DFT results

| Crystal | Space group | Method | Calculated lowest direct bandgap including spin-orbit interaction [eV] |
|---|---|---|---|
| xenon difluoride | I4/mmm | r²SCAN+rVV10 | 2.80 |